At the r²SCAN level, RhV (Cmmm, orthorhombic) shows a net magnetic moment of 0.00 μB per atom.
At the r²SCAN level, Ni4Co3 (I4/mmm, tetragonal) shows a net magnetic moment of 1.19 μB per atom.
According to LDA, MoTeS4 (P2/m, monoclinic) has a net magnetic moment of 0.07 μB per atom.
At the PBEsol+U level, Ag2MnSiSe4 (I-4) shows a net magnetic moment of 0.00 μB per atom.
At the r²SCAN level, Fe4Bi2O9 (Pbam, orthorhombic) shows a net magnetic moment of 0.00 μB per atom.
According to r2SCAN+rVV10, CuUCl6 (C2/m) has a net magnetic moment of 0.12 μB per atom.
At the r2SCAN+rVV10 level, SrInAlO4 (P212121) shows a net magnetic moment of 0.00 μB per atom.
At the r2SCAN+U+rVV10 level, FeHgCs2Br6 (I4/mmm, tetragonal) shows a net magnetic moment of 0.40 μB per atom.